Compound; Symmetry; Case; Method; Remark; Result
rhombohedral Na2SrGeS4; R3c, rhombohedral; -; optB88-vdW; -; heat of formation -1.31 eV atom⁻¹
tetragonal BaZn4GeSi2; P4/mmm, tetragonal; -; WC; -; D(E) averaged from about 0.2 eV below to about 0.2 eV above EF 0.217 states/eV per atom
brannerite-type zinc metavanadate; C2/m, monoclinic; small electron polaron; DFT-r2SCAN; -; "trapping energy E_trap 0.42 eV; trap level below the conduction band edge 1.19 eV; lattice deformation energy 0.77 eV; activation energy for hopping 0.13 eV"
orthorhombic Sr6AgZn5; Cmmm, orthorhombic; -; DFT-r2SCAN; -; "partial DOS of Sr 4d states at EF per eV and Sr atom 0.80; partial DOS of Ag 4d states at EF per eV and Ag atom 0.030; partial DOS of Zn 3d states at EF per eV and Zn atom 0.005"
orthorhombic LaCu4Ge2; Cmmm, orthorhombic; -; DFT-r2SCAN; -; "elastic constant C11 199 GPa; elastic constant C12 83.2 GPa; elastic constant C13 47.6 GPa; elastic constant C22 152 GPa; elastic constant C23 79.0 GPa; elastic constant C33 196 GPa"
monoclinic GaAl2Sb3; Cc, monoclinic; -; r²SCAN+rVV10 and r²SCAN; signs depend on the cell's orientation; "e11 component of the piezoelectric stress tensor 0.10 C m⁻²; e12 component of the piezoelectric stress tensor -0.10 C m⁻²; e13 component of the piezoelectric stress tensor 0.00 C m⁻²; e15 component of the piezoelectric stress tensor 0.07 C m⁻²; e24 component of the piezoelectric stress tensor 0.07 C m⁻²; e26 component of the piezoelectric stress tensor -0.10 C m⁻²"
rhombohedral Mg3TaON3; R3m, rhombohedral; -; DFT-r2SCAN; -; static dielectric constant ε0 38.7
alpha-bismuth monoiodide; -; -; r²SCAN+rVV10; -; heat of formation -0.33 eV atom⁻¹
monoclinic ZrO2; P21/c; Ge on Zr's site next to N on O's site; DFT-r2SCAN; Ge_Zr–N_O(+5) has rearranged away from the named sites; (4+/5+) level relative to the valence band maximum 0.10 eV
pyrite-type SiN2; -; S_{N} center; r²SCAN with HSE06 band edges; -; "(0/1+) level relative to the valence band maximum 4.37 eV; (0/1+) level's depth below the conduction band minimum 2.36 eV; (1-/0) level relative to the valence band maximum 4.42 eV; (1-/0) level's depth below the conduction band minimum 2.31 eV"
rhombohedral hafnium nitride chloride (HfNCl); R-3m, rhombohedral; -; r²SCAN+rVV10; -; "exfoliation energy normalised by in-plane area 15.8 meV Å⁻²; E_exfoliation 29 meV atom⁻¹; ionization potential (IP) of the isolated layer 6.96 eV"
hexagonal RbAgSe; P63/mmc, hexagonal; -; r²SCAN+rVV10; -; average electron effective mass 0.11 mₑ